Computed values

Q: What does r2SCAN give for Ir2Cu (P-3m1, #164)?
A: The average volume per atom is 13 Å³ per atom.

Task: estimate the r2SCAN result for Sr3Mg7Ge4 (C2/m, #12).
Answer: reflectance at 450 nm 53 %, reflectance at 550 nm 51 %, reflectance at 633 nm 50 % and reflectance at 650 nm 50 %

Q: What does r²SCAN+rVV10 give for CH5ClNO3PZn (P21/c, #14)?
A: The formation energy from the elements is -1.1 eV atom⁻¹.

Task: estimate the r²SCAN+rVV10 shifted to the HSE06 gap result for Tl3PbCl5 (P41, #76).
Answer: ordinary index no at 589 nm (E ⊥ c) 2.26 and c-axis refractive index at 589 nm 2.28

Q: What does HSE06 give for Cs2Hf6O13 (C2/m, #12)?
A: The computed Eg^dir is 6.38 eV.

Q: What does r²SCAN+rVV10 give for La3P2S (Immm, #71)?
A: The elastic modulus c11 is 143 GPa, the elastic modulus c12 is 27.4 GPa, the elastic modulus c13 is 74.5 GPa, the elastic modulus c22 is 192 GPa, the elastic modulus c23 is 27.2 GPa and the elastic modulus c33 is 140 GPa.

Q: What does r2SCAN give for Ca4Bi6O13 (Amm2)?
A: The shear modulus is 29 GPa and the elastic modulus is 76 GPa.

Task: estimate the r2SCAN result for MnCoGe (P3m1).
Answer: square root of the per-axis mean-square displacement (MSD) of Mn at 0 K 0.043 Å, square root of the per-axis mean-square displacement (MSD) of Co at 0 K 0.044 Å and square root of the per-axis mean-square displacement (MSD) of Ge at 0 K 0.041 Å

Task: estimate the HSE06 result for Ir-site Fe in Ca4Ir (Pm-3m, #221) (substitution level 1/8) (remark: doubtful).
Answer: substitution energy E_sub 2.1 eV

Task: estimate the r²SCAN+rVV10 result for HfNCl on GaS.
Answer: E_bind 12.9 meV Å⁻², vertical distance between the layers 3.39 Å and interface dipole -0.0583 eV

Task: estimate the r²SCAN+U+rVV10 result for Mn3InI8 (R-3m, #166).
Answer: local magnetic moment on Mn 4.63 Bohr magnetons and local magnetic moment on In -0.11 Bohr magnetons

Task: estimate the r²SCAN+rVV10 shifted to the HSE06 gap result for ZrGeSe3S (Cmc21, #36).
Answer: computed onset energy in excess of the band gap Eg 0.40 eV, lowest photon energy with direct absorption coefficient α_dir ≥ 10 μm⁻¹ 2.20 eV, direct absorption coefficient at 589 nm 9.1 per μm and maximum theoretical PV efficiency for a 0.5-micrometer-thick absorber (direct absorption only) 21.4 %